Calculated properties

According to r2SCAN meta-GGA, Cd5(BO3)3F in Cm has a k²_max (thickness-shear mode) of 10.2 %, a highest transverse thin-film piezoelectric coefficient e_31,f of 1.16 C m⁻² and a maximum energy harvesting figure of merit of 12.8 GPa.
According to r2SCAN meta-GGA, B2AsP in I-42d, #122 has a k²_max (thickness-shear mode) of 0.2 %, a highest transverse thin-film piezoelectric coefficient e_31,f of 0.17 C m⁻² and a maximum energy harvesting figure of merit of 0.3 GPa.